Computed values

Task: estimate the r2SCAN+rVV10 result for C2H5N9O (P21/c).
Answer: occupation n_2p per C atom 1.9, barycentre of the filled part of the C 2p band referenced to the valence band edge E_v -6.39 eV, occupation n_1s per H atom 0.4, barycentre of the filled part of the H 1s band referenced to the valence band edge E_v -8.15 eV, occupation n_2p per O atom 5.0 and barycentre of the filled part of the O 2p band referenced to the valence band edge E_v -3.91 eV

Q: What does r²SCAN give for SnSbF5 (Cc)?
A: The occupation n_5p per Sb atom is 1.2, the barycentre of the filled part of the Sb 5p band referenced to the valence band edge E_v is -4.16 eV, the occupation n_2p per F atom is 5.6 and the barycentre of the filled part of the F 2p band referenced to the valence band edge E_v is -3.89 eV.

Q: What does r²SCAN give for Ag7SiF12 (R-3, #148)?
A: The occupation n_4d per Ag atom is 9.8, the centroid of the occupied Ag 4d PDOS (E_F = 0) is -1.83 eV, the occupation n_3p per Si atom is 0.6, the centroid of the occupied Si 3p PDOS (E_F = 0) is -6.92 eV, the occupation n_2p per F atom is 5.7 and the centroid of the occupied F 2p PDOS (E_F = 0) is -4.33 eV.

Task: estimate the r²SCAN result for PrNiIn4 (Cmcm, #63).
Answer: occupation n_5p per In atom 2.0 and centroid of the occupied In 5p PDOS (E_F = 0) -3.23 eV

Q: What does r²SCAN give for Mg14GaBi (P-6m2)?
A: The occupation n_4s per Ga atom is 1.8, the centroid of the occupied Ga 4s PDOS (E_F = 0) is -6.02 eV, the occupation n_4p per Ga atom is 3.5, the centroid of the occupied Ga 4p PDOS (E_F = 0) is -2.60 eV, the occupation n_6s per Bi atom is 1.9 and the centroid of the occupied Bi 6s PDOS (E_F = 0) is -11.53 eV.

Task: estimate the r2SCAN+rVV10 result for Ag3BO3 (silver orthoborate) (P63/mmc, #194).
Answer: occupation n_4d per Ag atom 9.8, centroid of the occupied Ag 4d PDOS (E_F = 0) -2.71 eV, occupation n_2p per B atom 1.1, centroid of the occupied B 2p PDOS (E_F = 0) -5.74 eV, occupation n_2p per O atom 5.0 and centroid of the occupied O 2p PDOS (E_F = 0) -4.16 eV

Q: What does r²SCAN give for Nb13Au3 (Amm2, #38)?
A: The occupation n_4d per Nb atom is 4.3, the centroid of the occupied Nb 4d PDOS (E_F = 0) is -1.91 eV, the occupation n_5d per Au atom is 9.5 and the centroid of the occupied Au 5d PDOS (E_F = 0) is -5.42 eV.

Task: estimate the r²SCAN result for LiGa(SeO4)2 (C2/m, #12).
Answer: occupation n_2p per O atom 4.9 and barycentre of the filled part of the O 2p band referenced to the valence band edge E_v -2.59 eV

Task: estimate the r²SCAN result for Ag5ScF8 (I-4, #82).
Answer: occupation n_4d per Ag atom 9.9, barycentre of the filled part of the Ag 4d band referenced to the valence band edge E_v -1.37 eV, occupation n_3d per Sc atom 1.0, barycentre of the filled part of the Sc 3d band referenced to the valence band edge E_v -4.57 eV, occupation n_2p per F atom 5.7 and barycentre of the filled part of the F 2p band referenced to the valence band edge E_v -3.91 eV

Q: What does r²SCAN give for NbRhIrCu (F-43m)?
A: The occupation n_3d per Cu atom is 9.7 and the centroid of the occupied Cu 3d PDOS (E_F = 0) is -2.75 eV.

Task: estimate the r2SCAN+rVV10 result for CsAc2AgS4 (Cmcm, #63).
Answer: occupation n_5p per Cs atom 6.0, barycentre of the filled part of the Cs 5p band referenced to the valence band edge E_v -7.58 eV, occupation n_4d per Ag atom 9.8, barycentre of the filled part of the Ag 4d band referenced to the valence band edge E_v -3.20 eV, occupation n_6d per Ac atom 1.8 and occupation n_5f per Ac atom 0.5

Task: estimate the r2SCAN+rVV10 result for chalcopyrite copper gallium telluride.
Answer: occupation n_3d per Cu atom 9.8, barycentre of the filled part of the Cu 3d band referenced to the valence band edge E_v -2.44 eV, occupation n_4s per Ga atom 1.2, barycentre of the filled part of the Ga 4s band referenced to the valence band edge E_v -7.54 eV, occupation n_4p per Ga atom 1.9 and occupation n_5s per Te atom 1.7

Task: estimate the r2SCAN+rVV10 result for TeS2 (tellurium disulfide) (C2, #5).
Answer: occupation n_5s per Te atom 1.9, barycentre of the filled part of the Te 5s band referenced to the valence band edge E_v -10.78 eV, occupation n_5p per Te atom 3.7, barycentre of the filled part of the Te 5p band referenced to the valence band edge E_v -2.84 eV, occupation n_3p per S atom 4.2 and barycentre of the filled part of the S 3p band referenced to the valence band edge E_v -3.73 eV

Q: What does r²SCAN give for YSc2Al3 (P4/mmm)?
A: The occupation n_4d per Y atom is 2.3, the centroid of the occupied Y 4d PDOS (E_F = 0) is -2.18 eV, the occupation n_3d per Sc atom is 2.0, the centroid of the occupied Sc 3d PDOS (E_F = 0) is -1.93 eV, the occupation n_3p per Al atom is 2.3 and the centroid of the occupied Al 3p PDOS (E_F = 0) is -2.64 eV.

Task: estimate the r²SCAN result for HgCrSeO6 (C2).
Answer: occupation n_5d per Hg atom 9.9, barycentre of the filled part of the Hg 5d band referenced to the valence band edge E_v -5.18 eV, occupation n_3d per Cr atom 3.9, barycentre of the filled part of the Cr 3d band referenced to the valence band edge E_v -2.90 eV, occupation n_4p per Se atom 1.4 and barycentre of the filled part of the Se 4p band referenced to the valence band edge E_v -7.15 eV

Q: What does r2SCAN+rVV10 give for C12H12N4O4Zn (P-1)?
A: The occupation n_2p per N atom is 3.1, the barycentre of the filled part of the N 2p band referenced to the valence band edge E_v is -5.19 eV, the occupation n_1s per H atom is 0.7 and the barycentre of the filled part of the H 1s band referenced to the valence band edge E_v is -5.69 eV.

Task: estimate the r²SCAN result for HfNiIrGa (I-4m2, #119).
Answer: occupation n_5d per Hf atom 3.1, centroid of the occupied Hf 5d PDOS (E_F = 0) -3.41 eV, occupation n_3d per Ni atom 8.8, centroid of the occupied Ni 3d PDOS (E_F = 0) -2.25 eV, occupation n_5d per Ir atom 8.0 and centroid of the occupied Ir 5d PDOS (E_F = 0) -3.39 eV

Q: What does r²SCAN give for Mg2Al7 (P-31m)?
A: The occupation n_3p per Al atom is 2.3 and the centroid of the occupied Al 3p PDOS (E_F = 0) is -4.00 eV.

Q: What does r²SCAN give for Y6RuSe5 (C2/m)?
A: The occupation n_4d per Y atom is 2.0, the occupation n_4d per Ru atom is 7.4, the centroid of the occupied Ru 4d PDOS (E_F = 0) is -2.21 eV, the occupation n_4p per Se atom is 4.7 and the centroid of the occupied Se 4p PDOS (E_F = 0) is -4.67 eV.

Task: estimate the r²SCAN result for VMnRuGe (F-43m).
Answer: occupation n_4s per Ge atom 1.3, centroid of the occupied Ge 4s PDOS (E_F = 0) -10.47 eV, occupation n_4p per Ge atom 3.0 and centroid of the occupied Ge 4p PDOS (E_F = 0) -4.84 eV

Q: What does r2SCAN+rVV10 give for AgSn4Te5 (I4/mmm, #139)?
A: The occupation n_4d per Ag atom is 9.9, the centroid of the occupied Ag 4d PDOS (E_F = 0) is -3.87 eV, the occupation n_5s per Sn atom is 1.8, the centroid of the occupied Sn 5s PDOS (E_F = 0) is -6.33 eV, the occupation n_5p per Sn atom is 2.0 and the occupation n_5s per Te atom is 1.8.

Q: What does r²SCAN give for Ca4MgAl3 (Pbcm)?
A: The occupation n_3p per Al atom is 3.2 and the centroid of the occupied Al 3p PDOS (E_F = 0) is -1.60 eV.

Task: estimate the r2SCAN+rVV10 result for Ba3GeAs4 (Pnma).
Answer: occupation n_5p per Ba atom 6.0, barycentre of the filled part of the Ba 5p band referenced to the valence band edge E_v -13.15 eV, occupation n_4s per Ge atom 1.4, barycentre of the filled part of the Ge 4s band referenced to the valence band edge E_v -8.95 eV, occupation n_4p per Ge atom 2.5 and occupation n_4s per As atom 1.7

Q: What does r2SCAN+rVV10 give for HgAsBr (P21/m, #11)?
A: The occupation n_5d per Hg atom is 9.9, the barycentre of the filled part of the Hg 5d band referenced to the valence band edge E_v is -6.64 eV, the occupation n_4s per As atom is 1.8, the barycentre of the filled part of the As 4s band referenced to the valence band edge E_v is -10.16 eV, the occupation n_4p per As atom is 3.3 and the barycentre of the filled part of the As 4p band referenced to the valence band edge E_v is -2.69 eV.